PBE0-1/3 gives the rubidium potassium copper carbide RbKCu2C4 (space group P-4m2) (1 + 1 superlattice) a median photon energy of the optical transitions of 8.242 eV.